Calculated properties

formula & symmetry & functional & cell volume [Å³] & number of atoms in the cell \\
\hline
BaNd2S4 & I-42d & r2SCAN+rVV10 & 684.0 & 28 \\